At the r2SCAN+rVV10 level, Cmcm YGe(010)/Pm-3m ScPd3(110) shows an interfacial work of separation of 3.37 J m-2, a minimum atom–atom distance between film and substrate of 2.50 Å and a work function difference (YGe minus ScPd3) of -1.96 eV.
According to HSE06, MgAg2F5 [No. 60] has a maximum absolute site-projected moment within Ag spheres of 0.32 Bohr magnetons and a maximum absolute site-projected moment within F spheres of 0.14 Bohr magnetons.
According to PET-OMAD-S (machine-learned potential), ikunolite (Bi4S3) [R-3m] has a VRH shear modulus G of 17.07 GPa, an isotropic Young's modulus in the Voigt–Reuss–Hill (VRH) scheme of 44.84 GPa, a single-crystal elastic constant C11 of 69.41 GPa, a single-crystal elastic constant C12 of 32.40 GPa, a single-crystal elastic constant C13 of 30.88 GPa and a single-crystal elastic constant C33 of 44.45 GPa.
According to r2SCAN, VNi5Pt2 [Pbam] has a dNN(V–Ni) of 2.53 Å, a dNN(Ni–Ni) of 2.54 Å and a dNN(Ni–Pt) of 2.56 Å.
At the HSE06 level, ordered PbTe0.5S0.5 [No. 166] shows a calculated bandgap of 1.01 eV.
At the r2SCAN+U+rVV10 level, FeK2Br4 [No. 2] shows an electric field gradient Vzz at Fe of 19.5 ×10²¹ V/m² and an EFG asymmetry parameter η at the Fe site of 0.04.
According to r2SCAN, Mg15Ca2Ba2 [No. 166] has a density of states at the Fermi level of 0.54 per eV per atom.
At the r2SCAN level, Cu2Al3 [P-3m1] shows a mean atomic volume of 14.5 Å³/atom.
According to r2SCAN with HSE06 band edges, substitutional nitrogen on the selenium site in wurtzite beryllium selenide [No. 186] (optimal growth conditions for forming the defect) has a ΔEf(q = 0) with the Fermi energy at the VBM of 2.46 eV and a ΔEf(q = -1) with the Fermi energy at the VBM of 2.65 eV.
According to PBEsol, AlZn2PdY4 [No. 166] has a K0 of 74 GPa.
According to r2SCAN+rVV10, B1 neodymium antimonide has a ⟨q_Bader⟩(Nd) of 1.59 e and a ⟨q_Bader⟩(Sb) of -1.59 e.
According to PET-MAD-S 1.6 (machine-learned potential), Mg2Cd2ZnS5 [I-4m2] has a mean atomic volume of 23.0 Å³/atom.
At the r2SCAN level, IrFe2 [No. 139] shows a mean atomic volume of 12.9 Å³/atom.
According to r2SCAN+rVV10, Pd2PTe2 [P63/mmc] has an interband part of Im ε(ω) at a photon energy of 0.5 eV of 133, an interband part of Im ε(ω) at a photon energy of 0.75 eV of 91, an interband part of Im ε(ω) at a photon energy of 1 eV of 52, an interband part of Im ε(ω) at a photon energy of 1.25 eV of 32, an interband part of Im ε(ω) at a photon energy of 1.5 eV of 20 and an interband part of Im ε(ω) at a photon energy of 2 eV of 20.
At the MACE-MPA-0 (machine-learned potential) level, Ga4CoPtSc2 [No. 38] shows a formation energy per atom of -0.71 eV per atom.
According to r2SCAN+rVV10, AlAgRhTi [No. 119] has a formation energy per atom of -0.36 eV per atom.
At the r2SCAN level, Sc5CP2 [No. 55] shows a R at λ = 450 nm of 39 %, a R at λ = 550 nm of 28 %, a R at λ = 633 nm of 35 % and a R at λ = 650 nm of 37 %.
At the PBE0 level, beryllium telluride [No. 216] (r²SCAN-relaxed geometry) shows a calculated minimum vertical gap between the valence and conduction bands of 5.16 eV. Experimentally, BeTe (F-43m) has a smallest direct gap of 4.1 eV (298 K).
At the r2SCAN level, Pd2Eu3P4 [No. 12] shows a saturation magnetisation μ_0M_s of 1.29 T and a Fermi-level spin polarization of 83 %.
At the r2SCAN+rVV10 level, ReCl3 [R-3m] shows a crystal density of 4.77 g cm⁻³, an energy above the lowest-energy combination of other phases of -75 meV per atom and an E_coh of 3.90 eV per atom. Experiment gives it a density of 4.81 g/cm³ (hexagonal) and a cohesive energy of 3.65 eV per atom (heats of formation).
According to r2SCAN, the In(3d) photoemission peak of luzonite-type In0.25Ga0.75As (reference: indium, in space group 139) has a binding energy relative to the valence band maximum of 443.87 eV, a shift in binding energy of -0.03 eV, a core-level binding energy shift due to initial-state effects of -0.53 eV and a screening contribution to ΔEB of 0.50 eV.
At the TPSS level, RbAsTe2 [No. 160] shows a calculated bandgap of 0.75 eV.
According to r2SCAN, NiPt6Sb [Fmmm] has a worst-axis ρ0λ of 14.0 ×10⁻¹⁶ Ω m² and a transport spin polarisation of 34 %.
At the r2SCAN with HSE06 band edges level, an interstitial hydrogen atom in SrCF [No. 12] shows a charge-state transition level (+1/-1) referenced to the VBM of 3.29 eV and a charge-state transition level (+1/-1) under the CBM of 1.72 eV.